Calculations on Sc2BiAs (R-3m) with r2SCAN-L yield a cell volume (hexagonal axes) of 283.0 Å³ and a number of atoms in the cell of 12.

With SCAN, we obtain for Ba$_4$Sb$_2$O (I4mm) a cell volume (14 atoms) of 511.4 Å³ and a volume per atom of 36.53 Å³.

With DFT (LDA), we obtain for Fe2PtB2 (P4/mbm) a cell volume (10 atoms) of 92.52 Å³ and a volume per atom of 9.252 Å³.

With r2SCAN+D3(BJ)+SOC, we obtain for bcc rubidium a cell volume (2 atoms) of 183.5 Å³.

With PET-OMAD-S+D3(BJ) (machine-learned potential), we obtain for WMoS$_3$Se (Cm) a cell volume of 203.3 Å³ and a number of formula units Z of 2.

Calculations on Nb$_{10}$V (C2/m) with MACE-MPA-0 (machine-learned potential) (remark: doubtful: it relaxed to a cell whose proportions differ from the given one's by over 8%) yield a cell volume of 393.1 Å³, a number of atoms in the cell of 22 and a volume per atom of 17.87 Å³.

Calculations on Mg2MnIBr5 (Cm) with r2SCAN+rVV10 yield a cell volume of 504.9 Å³ and a number of formula units Z of 2.

Calculations on Hf$_2$MoO$_7$ (P2$_1$/c) with r2SCAN+rVV10 yield a cell volume of 963.2 Å³, a number of atoms in the cell of 80 and a volume per atom of 12.04 Å³.

With DFT-r2SCAN, we obtain for Ga$_7$P$_2$As$_2$Sb$_3$ (R3m) a cell volume (hexagonal axes, Z = 3) of 1032 Å³.

With r2SCAN+rVV10, we obtain for Cd$_4$HgS$_2$Se$_3$ (R3m) a cell volume (hexagonal axes) of 813.8 Å³, a number of atoms in the cell of 30 and a volume per atom of 27.13 Å³.

With DFT-PBE, we obtain for RhPS (Pca2$_1$) a cell volume of 183.7 Å³ and a number of formula units Z of 4.

Calculations on KAgO (R3m) with DFT-r2SCAN yield a cell volume (hexagonal axes, Z = 12) of 692.4 Å³.

With r2SCAN+rVV10, we obtain for CoZn5 (R32) a cell volume (hexagonal axes) of 228.9 Å³ and a number of atoms in the cell of 18.

Calculations on wurtzite InAs (P63mc) with DFT-PBE yield a cell volume (4 atoms) of 117.6 Å³.

With DFT (LDA), we obtain for GaAlS$_3$ (Cm) a cell volume of 369.7 Å³ and a number of atoms in the cell of 20.

With PET-OMat-S (machine-learned potential), we obtain for ScAgZn$_2$ (Fm$\bar{3}$m) a cell volume (16 atoms) of 270.4 Å³.